DFT results

Q: What does DFT (r2SCAN) give for hexagonal HfMn₄Zr [P6₃mc, hexagonal]?
A: The unit cell volume is 194.6 Å³, the number of atoms in the cell is 12 and the volume per atom is 16.22 Å³.

Q: What does HSEsol give for rock salt EuSe?
A: The volume of the conventional unit cell is 229.5 Å³, the number of atoms in the cell is 8 and the volume per atom is 28.69 Å³.

Task: estimate the DFT (r2SCAN) result for trigonal IO₆SrTl [P312, trigonal].
Answer: unit cell volume 138.0 Å³, number of atoms in the cell 9 and volume per atom 15.33 Å³

Q: What does DFT (r2SCAN) give for orthorhombic Ba₂Pt₂Sn [Fdd2, orthorhombic]?
A: The unit-cell volume (40 atoms) is 1121 Å³ and the volume per atom is 28.03 Å³.